Calculations on AlRh in P3m1 with DFT (PBE) yield a mean density of states in a window of roughly ±0.2 eV centred on E_F of 0.728 states/eV per atom. Calculations on MoP in I41md (on the lattice of TaP) with DFT (PBEsol) yield a mean density of states in a window of roughly ±0.2 eV centred on E_F of 0.656 states/eV per atom and a ⟨v_F⟩ of 3.781 10⁵ m/s. Calculations on AlB2-type MgB2 in P6/mmm (-1.5% uniaxial strain along [11-20]) with LDA (VWN) yield a mean density of states in a window of roughly ±0.2 eV centred on E_F of 0.230 states/eV per atom and a ⟨v_F⟩ of 8.471 10⁵ m/s. With MS2, we obtain for AlB2-type VB2 a mean density of states in a window of roughly ±0.2 eV centred on E_F of 0.401 states/eV per atom and a ⟨v_F⟩ of 4.964 10⁵ m/s. Calculations on YZnSn in P63/mmc with DFT-LDA yield a mean density of states in a window of roughly ±0.2 eV centred on E_F of 0.457 states/eV per atom. Calculations on GeSi2C2Sn in Imm2 with optB88-vdW yield a mean density of states in a window of roughly ±0.2 eV centred on E_F of 0.253 states/eV per atom. With LDA (VWN), we obtain for rock salt YSb in Fm-3m a mean density of states in a window of roughly ±0.2 eV centred on E_F of 0.148 states/eV per atom. Calculations on HfTiSi2 in Pmn21 with DFT (PBEsol) yield a mean density of states in a window of roughly ±0.2 eV centred on E_F of 0.270 states/eV per atom. Calculations on Co2FeAl(1 1 0) surface in Fm-3m (6.0 Å film) with DFT (PBEsol) yield a mean density of states in a window of roughly ±0.2 eV centred on E_F of 0.823 states/eV per atom, a spin polarization near the Fermi level of -43.24 % and a highest spin moment of any atom of 2.694 μ_B. With r2SCAN meta-GGA, we obtain for the (1 1 0) surface of tetrataenite (NiFe) (10.5 Å film) a mean density of states in a window of roughly ±0.2 eV centred on E_F of 0.755 states/eV per atom, a spin polarization near the Fermi level of -64.70 % and a highest spin moment of any atom of 3.147 μ_B. With TPSS, we obtain for Mo3Ge in Pm-3n (on the lattice of V3Ge) (remark: doubtful) a mean density of states in a window of roughly ±0.2 eV centred on E_F of 0.354 states/eV per atom. With DFT (PBEsol), we obtain for Pt2GeSi in P4/mmm (on the lattice of Ru2GeSi) a mean density of states in a window of roughly ±0.2 eV centred on E_F of 0.277 states/eV per atom, a ⟨v_F⟩ of 10.14 10⁵ m/s, a direction-averaged Drude plasma frequency of 7.783 eV, an intraband plasma frequency ω_p (E ∥ ab) of 8.027 eV, a c-axis Drude plasma frequency of 7.272 eV and a direction-averaged ρλ of 8.541 10⁻¹⁶ Ω m².